We ran r2SCAN+rVV10 on C₁₁H₂₃N₃OS₂ (No. 2) and found that its electron effective mass is 6.10 electron masses.
We ran mBEEF on Fe₁₀Si (No. 12) (FM spin arrangement) (remark: doubtful: it includes the strain energy of another functional's geometry) and found that its formation energy is -0.11 eV per atom.
We ran r2SCAN+rVV10 on Fr2RbAlCl6 (Fm-3m) and found that its energy above hull is 4 meV/atom, its density is 4.09 g/cm³ and its formation energy with spin-orbit coupling is -2.178 eV/atom.
When TaAgAl (No. 11) is calculated with r²SCAN, the mean interband ε2 from 800 to 2500 nm is 24.
When BiMgS₂Br (No. 12) is calculated with HSE06, the theoretical band gap is 3.02 eV.
We ran Boltzmann transport at a constant relaxation time (r2SCAN's bands fitted to HSE06's, with spin-orbit coupling) on Sc₃InS₆ (No. 15) (temperature: 900, bands: hse06, doping: 19) and found that its Seebeck coefficient with 10¹⁹ holes per cm³ at 900 K from the bands alone is 532 μV/K, its conductivity mass with 10¹⁹ holes per cm³ at 900 K is 1.39 mₑ, its complexity factor with 10¹⁹ holes per cm³ at 900 K is 1.8, its peak power factor with holes at 900 K for 10 fs is 42.7 μW/(cm K²), its peak power factor with holes at 900 K for 10 fs along the best axis is 69.5 μW/(cm K²) and its ratio of the best axis's peak power factor with holes at 900 K to the worst axis's at that doping is 3.7.
We ran r²SCAN on ScTi2Cu4 (I4/mmm) and found that its colour CIELAB (L*) is 78, its colour CIELAB (a*) is 2, its colour CIELAB (b*) is 6 and its colour CIELAB (C*) is 6.
We ran r²SCAN on Sr₂MgPt₃Ga₄ (No. 115) and found that its states at the Fermi level per eV per atom of its element (Sr 4d) is 0.56, its states at the Fermi level per eV per atom of its element (Pt 5d) is 0.31, its states at the Fermi level per eV per atom of its element (Ga 4s) is 0.054 and its states at the Fermi level per eV per atom of its element (Ga 4p) is 0.66.